DFT results

tetragonal ordered Mg0.8Zn0.2Au (space group P4/mmm)
functional: DFT (r2SCAN)
colour CIELAB (L*): 94
colour CIELAB (a*): -1
colour CIELAB (b*): -1
colour CIELAB (C*): 1

trigonal Fe1 Ge2 O9 Sr3 (space group P-3m1)
functional: r2SCAN+U
colour CIELAB (L*): 38
colour CIELAB (a*): 0.00
colour CIELAB (b*): -14
colour CIELAB (C*): 14

Ni3RhGe2 (space group Pmc21)
functional: DFT (r2SCAN)
colour CIELAB (L*): 78
colour CIELAB (a*): 0.00
colour CIELAB (b*): 3
colour CIELAB (C*): 3

orthorhombic Bi2 Y1 (space group Pnma)
functional: r2SCAN+rVV10
colour CIELAB (L*): 82
colour CIELAB (a*): -4
colour CIELAB (b*): 2
colour CIELAB (C*): 4

tetragonal Sb1 Sn2 (space group I4/mmm)
functional: r2SCAN+rVV10
colour CIELAB (L*): 92
colour CIELAB (a*): -1
colour CIELAB (b*): -2
colour CIELAB (C*): 2

tetragonal Ag1 Al3 Ga4 Sr2 (space group P-4m2)
functional: DFT (r2SCAN)
colour CIELAB (L*): 79
colour CIELAB (a*): -3
colour CIELAB (b*): -4
colour CIELAB (C*): 5

tetragonal As3 Ca2 Cu1 Rh4 (space group P-4m2)
functional: DFT (r2SCAN)
colour CIELAB (L*): 76
colour CIELAB (a*): 2
colour CIELAB (b*): -1
colour CIELAB (C*): 2

NiRhIn2 (space group P4/mmm)
functional: DFT (r2SCAN)
colour CIELAB (L*): 72
colour CIELAB (a*): 1
colour CIELAB (b*): 7
colour CIELAB (C*): 7

Sr3Ga4Al2 (space group P-6m2)
functional: DFT (r2SCAN)
colour CIELAB (L*): 69
colour CIELAB (a*): 16
colour CIELAB (b*): 1
colour CIELAB (C*): 16

hexagonal Al1 Fe3 (space group P6_3/mmc)
functional: DFT (r2SCAN)
colour CIELAB (L*): 81
colour CIELAB (a*): 1
colour CIELAB (b*): 3
colour CIELAB (C*): 3

YAgAu2Zn2 (space group P-3m1)
functional: DFT (r2SCAN)
colour CIELAB (L*): 86
colour CIELAB (a*): -4
colour CIELAB (b*): 12
colour CIELAB (C*): 13

hexagonal Au1 Sn1 Sr1 (space group P-6m2)
functional: DFT (r2SCAN)
colour CIELAB (L*): 77
colour CIELAB (a*): 8
colour CIELAB (b*): 11
colour CIELAB (C*): 14

tetragonal C1 S4 Sc5 (space group I4/mmm)
functional: DFT (r2SCAN)
colour CIELAB (L*): 57
colour CIELAB (a*): -1
colour CIELAB (b*): 7
colour CIELAB (C*): 7

tetragonal Ag1 Sn1 Ti2 (space group P4/mmm)
functional: DFT (r2SCAN)
colour CIELAB (L*): 76
colour CIELAB (a*): 0.00
colour CIELAB (b*): 2
colour CIELAB (C*): 2

rhombohedral Al7 Au3 Sc1 (space group R-3c)
functional: DFT (r2SCAN)
colour CIELAB (L*): 80
colour CIELAB (a*): 0.00
colour CIELAB (b*): -2
colour CIELAB (C*): 2

rhombohedral Ag2 Ba1 In1 (space group R-3m)
functional: DFT (r2SCAN)
colour CIELAB (L*): 82
colour CIELAB (a*): -7
colour CIELAB (b*): 23
colour CIELAB (C*): 24

monoclinic Au2 Pd3 Zn4 (space group C2/m)
functional: DFT (r2SCAN)
colour CIELAB (L*): 84
colour CIELAB (a*): 2
colour CIELAB (b*): 17
colour CIELAB (C*): 17

tetragonal B2 Co5 Ga1 Zn2 (space group P4/mbm)
functional: DFT (r2SCAN)
colour CIELAB (L*): 76
colour CIELAB (a*): 2
colour CIELAB (b*): 9
colour CIELAB (C*): 10

orthorhombic Cu2 Ir1 Y6 (space group Immm)
functional: DFT (r2SCAN)
colour CIELAB (L*): 80
colour CIELAB (a*): -1
colour CIELAB (b*): 5
colour CIELAB (C*): 5

hexagonal Mg3 Pt2 Sn2 (space group P6_3/mmc)
functional: DFT (r2SCAN)
colour CIELAB (L*): 82
colour CIELAB (a*): -5
colour CIELAB (b*): 3
colour CIELAB (C*): 6

monoclinic Al1 Co2 Sn3 Y2 (space group Cm)
functional: DFT (r2SCAN)
colour CIELAB (L*): 76
colour CIELAB (a*): 1
colour CIELAB (b*): 0.00
colour CIELAB (C*): 1

Ca2Rh2Si (space group C2/c)
functional: DFT (r2SCAN)
colour CIELAB (L*): 77
colour CIELAB (a*): -1
colour CIELAB (b*): 2
colour CIELAB (C*): 2

Ta2NbGa (space group P4/mmm)
functional: DFT (r2SCAN)
colour CIELAB (L*): 81
colour CIELAB (a*): 1
colour CIELAB (b*): 2
colour CIELAB (C*): 3

orthorhombic Au1 Nb1 Rh1 Ru1 (space group Pmmm)
functional: DFT (r2SCAN)
colour CIELAB (L*): 84
colour CIELAB (a*): 0.00
colour CIELAB (b*): 0.00
colour CIELAB (C*): 0.00